Calculations on Cu₅Al₆ (Immm, no. 71) with PET-OMat-S (machine-learned potential) yield a ΔH_f of -0.16 eV/atom.

With MS2, we obtain for Li₂Nb₂Se₃S (P3m1, no. 156) a ΔH_f of -1.20 eV/atom.

With HSE06, we obtain for Ba₂CoZnO₂Se₂ (P3m1, no. 156) (remark: not the ground state) a ΔH_f of -1.89 eV/atom.

With r²SCAN+rVV10, we obtain for ZnAs₂ (Pna2₁, no. 33) a ΔH_f of -0.19 eV/atom. When ZnAs2 (P21/c) is measured, the formation enthalpy is -7.6 kcal/mol, or -0.11 eV/atom (298 K).

With MACE-MPA-0 (machine-learned potential), we obtain for Ti₄SnPN₂ (P6̄m2, no. 187) a ΔH_f of -1.28 eV/atom.

With PBE+D3, we obtain for V₂CAs MAX phase a ΔH_f of -0.60 eV/atom.

Calculations on FeNi₃ (P6₃/mmc, no. 194) with r2SCAN yield a ΔH_f of -0.11 eV/atom.

With OFR2, we obtain for NaGaVO₄ (I4̄, no. 82) (remark: doubtful: it includes the strain energy of another functional's geometry) a ΔH_f of -2.07 eV/atom.

With PBEsol, we obtain for BeZn₅Se₆ (P3m1, no. 156) a ΔH_f of -0.66 eV/atom.

With PET-OMat-S (machine-learned potential), we obtain for ordered BaS₀.₂Se₀.₈ (Immm, no. 71) a ΔH_f of -2.05 eV/atom.

Calculations on Zr₃PbO₈ (P4̄3m, no. 215) with PBEsol yield a ΔH_f of -2.82 eV/atom.

Calculations on Y₅Pd₂Ag (I4/mcm, no. 140) with r2SCAN yield a ΔH_f of -0.53 eV/atom.

Calculations on SrMg₂Zn₄ (Immm, no. 71) with r2SCAN yield a ΔH_f of -0.11 eV/atom.

With r2SCAN, we obtain for Y₄GaN₂S (P6̄m2, no. 187) a ΔH_f of -1.63 eV/atom.

With BEEF-vdW, we obtain for KYIn₂I₃Cl₃ (P1, no. 1) a ΔH_f of -1.57 eV/atom.

With r²SCAN+rVV10, we obtain for W₂Au₃P₅ (R3̄m, no. 166) a ΔH_f of -0.09 eV/atom.

With rVV10, we obtain for AsSI (P2₁/m, no. 11) a ΔH_f of -0.40 eV/atom.

Calculations on B2 UBi with r²SCAN+rVV10 yield a ΔH_f of -0.25 eV/atom. Experiment gives UBi (Fm-3m) a formation enthalpy of -73.6 kJ/mol (298 K).

With r2SCAN, we obtain for a substitutionally disordered alloy of Ir₁₋ₓPdₓ (x = 0.254) (Fm3̄m, no. 225) a ΔH_f of 0.09 eV/atom.

Calculations on RhAgCu₆ (Pmm2, no. 25) with PBEsol yield a ΔH_f of 0.09 eV/atom.

Calculations on KMgBr₃ (Pnma, no. 62) with r²SCAN+rVV10 yield a ΔH_f of -1.81 eV/atom.

With r2SCAN, we obtain for SnS₂ (I4̄2d, no. 122) a ΔH_f of -0.42 eV/atom. In the lab, SnS2 (P-3m1) shows a formation enthalpy of -40 kcal/mol, or -0.578 eV/atom (298 K).

With r²SCAN+SOC, we obtain for BaRh₃Pb₂ (P6/mmm, no. 191) a ΔH_f of -0.31 eV/atom.

Calculations on Y₆Si₂PSe₃ (C2/m, no. 12) with r2SCAN yield a ΔH_f of -1.71 eV/atom.